Compound & Space group & Case & Functional & Remark & Result \\
\hline
tetragonal La$_{4}$PdZn$_{3}$ & P4/mmm & - & r²SCAN & - & Re(ε) at 633 nm -4.3; ε$_{2}$ at 633 nm 18 \\
PrBi2O4Cl & P4/mmm & - & r²SCAN & - & CBM effective mass 0.31 m₀ \\
monoclinic Fe$_{3}$Pb$_{4}$ & C2/m & - & PET-OMat-S (machine-learned potential) & - & Debye temperature derived from elastic moduli 191.6 K \\
monoclinic Fe$_{3}$NiP$_{4}$ & Pm & - & r²SCAN & - & elastic constant C$_{11}$ 327 GPa; elastic constant C$_{12}$ 85.0 GPa; elastic constant C$_{13}$ 88.5 GPa; elastic constant C$_{22}$ 271 GPa; elastic constant C$_{23}$ 98.2 GPa; elastic constant C$_{33}$ 324 GPa \\
tetragonal La$_{3}$Si$_{2}$ & P4/mbm & - & vdW-DF-cx & - & net magnetic moment μ 0.00 μ_B/atom \\
triclinic GeTeCl & P$\bar{1}$ & - & r²SCAN+rVV10 & - & DOS effective mass m$_{d}$* of the conduction band 0.87 m₀; effective density of states in the conduction band at 300 K 2e+19 cm⁻³; spacing of the two lowest CBs 0.86 eV; effective mass of holes 0.23 m₀; density-of-states mass m$_{d}$* for holes 0.88 m₀; effective density of states for holes at T = 300 K 2.1e+19 cm⁻³ \\
tetragonal BaCe$_{2}$CoS$_{5}$ & I4/mcm & absolute temperature 300 K & r²SCAN & - & 50% thermal conductivity accumulation frequency at 100 nm grain size 47 cm-1; 90% thermal conductivity accumulation frequency at 100 nm grain size 150 cm-1 \\
orthorhombic K$_{2}$LiTlSb$_{2}$ & Ibam & - & r²SCAN+rVV10 & - & mean atomic volume 32.0 Å³ per atom \\
SrNi4In2 & I4/mcm & Sn substituting for In, 1 in 8 & PET-OMat-S (machine-learned potential) & - & energy of substitution -0.39 eV \\
monoclinic ZrO2 & P21/c & F on O's site next to Mg on Zr's site & HSE & the host may rearrange around F_O–Mg_Zr(+1); the host may rearrange around Mg_Zr(+2) & binding energy E$_{b}$ for Fermi level at the host's own trapped hole's level (> 0 is attractive) -0.08 eV \\
hexagonal AcCd$_{5}$ & P6/mmm & - & r²SCAN & - & calculated SOC-corrected band gap 0.00 eV \\
triclinic C$_{11}$H$_{13}$N$_{2}$O$_{2}$PS & P$\bar{1}$ & - & r²SCAN+rVV10 & - & mean atomic volume 9.7 Å³ per atom \\